Computed values

Crystal & Space group & System & Theory & Remark & Result \\
\hline
tetragonal Hf3Si2 & P4/mbm, #127 & platinum replacing hafnium (4-fold site), on 1 of 24 sublattice sites & DFT-HSE06 & - & DOS near EF (about ±0.4 eV) 0.482 states/eV per atom \\
monoclinic Ba2PmBiO6 & C2/m, #12 & - & DFT-HSE06 & 4f levels left out & calculated Eg 3.56 eV \\
tetragonal AgIn3P2Se2 & P-4m2, #115 & - & r2SCAN with spin–orbit coupling & The undoped crystal's own electrons and holes change the coefficient by 10 μV/K or more up to 10¹⁸ per cm³ at 600 K and up to 10¹⁹ at 900 K, and the second set's often at heavier doping and lower temperature too. Those values, of which some even have their sign reversed, hang on the gap, and on giving electrons and holes the same relaxation time. r2SCAN usually makes a gap too narrow. HSE06 gives these bands a gap of 0.92 eV & a-axis Seebeck coefficient αa (undoped, T = 300 K) -571 uV/K; a-axis Seebeck coefficient αa (undoped, T = 600 K) -265 uV/K; a-axis Seebeck coefficient αa (undoped, T = 900 K) -165 uV/K; intrinsic c-axis thermopower at room temperature -642 uV/K; intrinsic c-axis thermopower at 600 K -345 uV/K; intrinsic c-axis thermopower at 900 K -248 uV/K \\
SrCa2Ir & Pnma & 193Ir Mössbauer spectrum & DFT-r2SCAN & - & δIS (Ir, rel. to Ir metal) 2.00 mm/s \\
tetragonal ScTi3Pd12 & P4/mmm, #123 & - & DFT-r2SCAN & - & unscreened free-carrier plasma energy ħω_p 2.90 eV; minimum Drude plasma frequency over polarization directions 2.64 eV; lowest-energy plasmon 9.19 eV; solar-weighted absorptance of an optically thick sample 39 %; luminous transmittance T_lum for a 10 nm thin film 12 %; hyperbolic bandwidth 0.00 eV \\
elpasolite Rb2KGaF6 & Fm-3m, #225 & - & DFT-r2SCAN & - & calculated Eg^dir 7.11 eV \\
monoclinic GaAl3P3As & Pm, #6 & - & SCAN+rVV10 & - & volume per atom 20.9 Å^3/atom \\
LaScZnAl & F-43m & - & DFT-r2SCAN & - & La 5d PDOS at EF (states/eV/La atom) 0.83; La 4f PDOS at EF (states/eV/La atom) 0.11; Sc 3d PDOS at EF (states/eV/Sc atom) 1.24; Zn 3d PDOS at EF (states/eV/Zn atom) 0.013; Al 3p PDOS at EF (states/eV/Al atom) 0.17 \\
orthorhombic BaCaHgBi2 & Cmc21, #36 & - & r2SCAN+rVV10 & - & EFG Vzz (Ba) 2.05 ×10²¹ V/m²; η of the EFG at Ba 0.49; magnitude of CQ(Ba) 11.7 MHz; Ba NQR frequency ν_NQR (highest line) 6.07 MHz; EFG Vzz (Ca) 0.98 ×10²¹ V/m²; η of the EFG at Ca 0.28 \\
hexagonal BN(0001) grown on P(010) & - & - & r2SCAN+rVV10 with HSE06 band edges & - & hole barrier from the film into the substrate -2.30 eV; electron barrier from the substrate into the film 2.82 eV \\
MoPt2-type VPt2 & - & 600 K & DFT-r2SCAN & - & median mean free path of heat carriers 8.1 nm; median group velocity vg of the heat carriers 2.0 km s⁻¹; median lifetime of the phonons responsible for heat conduction 4.1 ps \\
BiCu3S3 & P212121 & - & r2SCAN shifted to the HSE06 gap with spin–orbit coupling & - & calculated absorption onset relative to the band gap 0.22 eV; absorption threshold for vertical transitions at α = 10 μm⁻¹ 1.99 eV; direct absorption coefficient at 589 nm 13 per μm; theoretical maximum power conversion efficiency of a 0.5 μm thick solar cell from direct absorption 26.3 % \\